Simulation summary

When a (100) slab of Ca1 Ge1 O8 P2 (space group C2/c, no. 15) (terminated by half a layer of Ca over O, from the bulk band edges) is calculated with r²SCAN, the surface EA is -0.10 eV. When a (11-20) slab of As2 Li3 Y1 (space group P-3m1, no. 164) (12.6 Å film) is calculated with r²SCAN+SOC, the surface EA is 2.98 eV. We ran r²SCAN+U+rVV10 on a (001) slab of C6H12N2NiO6 (space group P2_1, no. 4) (terminated by H over OH2 (out of CONH3), C (out of CH), COH, H (out of CH), CNH (out of CONH3) and O, from the bulk band edges) and found that its surface EA is 1.97 eV. We ran PBEsol on a (11-20) slab of La2 Lu1 O6 Sc1 (space group P3m1, no. 156) (5.6 Å film) and found that its surface EA is 1.36 eV. We ran HSE06 on a (100) slab of potassium molybdate (K2MoO4) (space group C2/m, no. 12) (terminated by K over O, 2 O, K and MoO, from the bulk band edges) and found that its surface EA is -0.06 eV. When a (11-20) slab of Ba2 La1 O6 Ru1 (space group R-3, no. 148) (terminated by half a layer of O over O, from the bulk band edges) is calculated with HSE06, the surface EA is 3.54 eV. When a (110) slab of Ag2 Ge1 Se1 Te2 (space group Cmc2_1, no. 36) (terminated by GeTeSe over Ag, from the bulk band edges) is calculated with HSE06, the surface EA is 4.87 eV. We ran HSE06 on a (-111) slab of C2H10Ga2Ge4N2O12 (space group P-1, no. 2) (terminated by Ga over O, from the bulk band edges) and found that its surface EA is 3.16 eV. Experiment gives MoO3 (Pnma) a surface electron affinity of 6.4 eV. When a (110) slab of molybdenum trioxide (MoO3) (space group Cmcm, no. 63) (terminated by O over Mo, from the bulk band edges) is calculated with r²SCAN, the surface EA is 6.05 eV. We ran HSE06 on a (110) slab of half-Heusler ZrPtSn (terminated by ZrPtSn over ZrPtSn, from the bulk band edges) and found that its surface EA is 3.36 eV. We ran HSE06 on the (10-11) surface of Tl2Nb6VCl18 (space group R-3) (ending in Cl over 2 Cl, from the bulk band edges) and found that its surface EA is 3.79 eV. When the (100) surface of CuP2 (space group P21/c) (ending in Cu over P, from the bulk band edges) is calculated with HSE06, the surface EA is 2.99 eV. When the (100) surface of Hf3O3N2 (space group Cmcm) (ending in Hf3O3N2 over Hf3O3N2, from the bulk band edges) is calculated with r²SCAN, the surface EA is 1.79 eV. When a (101) slab of ordered Sr0.5Ca0.5O (space group I4_1/amd, no. 141) (terminated by SrO over CaO, from the bulk band edges) is calculated with HSE06, the surface EA is -0.80 eV. We ran r²SCAN+U on the (001) surface of Sr2NiWO6 (space group I4/m) (ending in NiWO4 over Sr2O2, from the bulk band edges) and found that its surface EA is 2.88 eV. We ran HSE06 on a (10-14) slab of Co1 O8 Se2 Sr1 (space group R-3, no. 148) (terminated by O over O and O, from the bulk band edges) and found that its surface EA is 3.76 eV. We ran r²SCAN+rVV10 on a (101) slab of Ba8 H2 O1 Sb4 (space group I4/mmm, no. 139) (terminated by half a layer of BaO over Ba, from the bulk band edges) and found that its surface EA is 1.59 eV. When a (001) slab of As4 Cd2 Si1 Sn1 (space group I-4, no. 82) (terminated by half a layer of CdSn over 2 As, from the bulk band edges) is calculated with r²SCAN+rVV10, the surface EA is 4.25 eV. When a thin (11-20)-oriented layer of barium hexafluorotitanate (BaTiF6) (about 7 Å thick) is calculated with mBEEF, the EA is 4.57 eV. When Te_Se (site 2 of 3) in a sheet of ordered MoS0.5Se1.5 (1 in 18) is calculated with r²SCAN (remark: doubtful), the EA is 4.33 eV. We ran rVV10 on a sheet of Bi2SbGaTe6 (space group Pm) (2 layers) (remark: doubtful) and found that its surface EA is 5.10 eV. When a (110) slab of Ga2 Ge1 Se1 (space group I-42d, no. 122) (terminated by Ga over GeSe, from the bulk band edges) is calculated with HSE06, the surface EA is 4.05 eV. When a (10-10) slab of Al1 Ce3 S7 V1 (space group P6_3, no. 173) (terminated by S over S and Ce, from the bulk band edges) is calculated with r²SCAN, the surface EA is 3.77 eV. We ran r²SCAN on the (010) surface of TlIn3S5 (space group C2/m) (ending in TlIn3S5 over TlIn3S5, from the bulk band edges) and found that its surface EA is 4.25 eV. We ran r²SCAN on a (10-2) slab of Bi1 O9 Ta3 (space group P2_1/m, no. 11) (terminated by 2 O over 2 O and O, from the bulk band edges) and found that its surface EA is 4.47 eV. When a (111) slab of Al2 Cu3 Ga1 Se6 (space group C2, no. 5) (terminated by 3 Se over Ga2Al, 3 Se and 3 Al, from the bulk band edges) is calculated with r²SCAN, the surface EA is 4.15 eV. When a (11-20) slab of O6 Ra1 Sb2 (space group P-31m, no. 162) (8.0 Å film) is calculated with PBEsol, the surface EA is 4.78 eV. When a (10-1) slab of ordered GeTe0.5S0.5 (space group P2_1/m, no. 11) (terminated by Ge over S, from the bulk band edges) is calculated with HSE06, the surface EA is 3.65 eV. When a (001) slab of Ba1 O17 Sc4 Si5 (space group P2_1/m, no. 11) (terminated by 2 O over Ba (out of BaO2), 2 O, 2 Si, Sc2O2, 2 O, 2 O (out of BaO2) and Si, from the bulk band edges) is calculated with r²SCAN, the surface EA is 2.42 eV. When a (10-10) slab of Al1 La3 S7 V1 (space group P6_3, no. 173) (terminated by S over S and La, from the bulk band edges) is calculated with r²SCAN, the surface EA is 3.24 eV. We ran r²SCAN on the (11-20) surface of GaRuF6 (space group R-3) (ending in 2 F over F, from the bulk band edges) and found that its surface EA is 6.44 eV. We ran HSE06 on a (100) slab of Bi1 In1 S3 (space group P2_1/m, no. 11) (terminated by S over InS, from the bulk band edges) and found that its surface EA is 4.53 eV.